Compound & Space group & Theory & Result \\
\hline
HfNbN2 & Pbcm & DFT-PBEsol & volume of the conventional unit cell 174.6 Å³; number of formula units Z 4 \\
niobium tungsten sulfide NbW$_2$S$_6$ & Cm, monoclinic & PBE+D3(BJ) & volume of the conventional unit cell 316.0 Å³; number of formula units Z 2 \\
barium strontium iodide Ba$_3$SrI$_8$ & I4/mmm, tetragonal & r2SCAN+rVV10 & volume of the conventional unit cell 1094 Å³; number of atoms in the cell 24 \\
LaPd$_9$Au$_3$ intermetallic & C2/m, monoclinic & DFT-r2SCAN & volume of the conventional unit cell 450.6 Å³; number of atoms in the cell 26 \\
PdPb$_2$ intermetallic & I4/mcm, tetragonal & vdW-DF-cx & volume of the conventional unit cell (Z = 4) 277.0 Å³ \\
Na2AgSn & R3m & DFT-r2SCAN & volume of the conventional unit cell (hexagonal axes) 300.0 Å³; number of atoms in the cell 12; volume per atom 25.00 Å³ \\
FeIr2Al4 & P42/mmc & DFT-r2SCAN & volume of the conventional unit cell (14 atoms) 199.1 Å³ \\
monoclinic CuB3SeS3 & C2/m & DFT-r2SCAN & volume of the conventional unit cell 481.6 Å³; number of formula units Z 4 \\
zirconium copper arsenide Zr$_2$CuAs & P2$_1$/m, monoclinic & DFT-r2SCAN & volume of the conventional unit cell (Z = 2) 144.2 Å³; volume per atom 18.03 Å³ \\
Mg2Co2CuO5 & Amm2 & PET-OMat-S (machine-learned potential) & volume of the conventional unit cell 213.3 Å³; number of formula units Z 2; volume per atom 10.67 Å³ \\
CoAu intermetallic & P4/mmm, tetragonal & DFT-PBE & volume of the conventional unit cell (Z = 1) 29.19 Å³ \\
MgCdSeS & Pmm2, orthorhombic & rVV10 & volume of the conventional unit cell 169.5 Å³; number of atoms in the cell 8 \\
Ag$_6$InSn intermetallic & P4/mmm, tetragonal & DFT (LDA) & volume of the conventional unit cell (8 atoms) 140.7 Å³; volume per atom 17.59 Å³ \\
europium magnesium antimonide EuMg$_2$Sb$_2$ & P$\bar{3}$m1, trigonal & revPBE+D3 & volume of the conventional unit cell (5 atoms) 138.6 Å³; volume per atom 27.71 Å³ \\
face-centered cubic zirconium & - & DFT-PBE & volume of the conventional unit cell 92.75 Å³; number of atoms in the cell 4 \\
Mg3Zn5Te8 & Pm & PET-MAD-S 1.6 (machine-learned potential) & volume of the conventional unit cell (16 atoms) 485.8 Å³; volume per atom 30.37 Å³ \\